CoPdSi2 (P2_1) by DFT (PBEsol) → unit cell volume (8 atoms) 97.47 Å³
CsN6O6Zr9 (P-62m) by DFT (r2SCAN) → unit cell volume (22 atoms) 341.0 Å³, volume per atom 15.50 Å³
InLa2NiO6 (P2_1/m) by r2SCAN+U → unit cell volume 256.4 Å³, number of atoms in the cell 20
CoNi2Sn4 (C2/m) by DFT (r2SCAN) → unit cell volume 247.0 Å³, number of formula units Z 2, volume per atom 17.64 Å³
S2Sn5Te3 (Cm) by DFT-LDA → unit cell volume (20 atoms) 550.3 Å³
CaINZn (R3m) by DFT (PBE) → unit cell volume (hexagonal axes, Z = 3) 238.1 Å³, volume per atom 19.84 Å³
C4NbTi3 (P-43m) by PET-OMat-S (machine-learned potential) → unit cell volume 108.5 Å³, number of formula units Z 1
melilite-type dicalcium magnesium disilicate by revPBE → unit cell volume 324.7 Å³, number of formula units Z 2
Mg3Zr (P-6m2) by DFT (PBEsol) → unit cell volume 87.41 Å³, number of formula units Z 1
GaLiNi4 (Amm2) by DFT (PBE) → unit cell volume (Z = 2) 136.3 Å³
Pt3Ta5 (Cmmm) by MACE-MPA-0 (machine-learned potential) → unit cell volume (Z = 2) 269.0 Å³
Ag3SbTe4 (C2/m) by r2SCAN+rVV10 → unit cell volume 418.7 Å³, number of formula units Z 2, volume per atom 26.17 Å³